First-principles data

| Compound | Symmetry | Method | Plasma energy [eV] | Root mean square (RMS) electron velocity on the Fermi surface [×10⁵ m/s] | ρ·λ [×10⁻¹⁶ Ω m²] | Lowest Drude plasma frequency [eV] | Highest plasma frequency ω_p in any direction [eV] | ρλ product along the best axis [×10⁻¹⁶ Ω m²] |
|---|---|---|---|---|---|---|---|---|
| Mn2VAl | P4/mmm | r²SCAN | 3.94 | 5.65 | 19.2 | 3.73 | 4.34 | 16.3 |
| KEuCu2Te4 | P4mm | r2SCAN+rVV10 | 4.12 | 5.75 | 28.2 | 0.19 | 5.05 | 18.9 |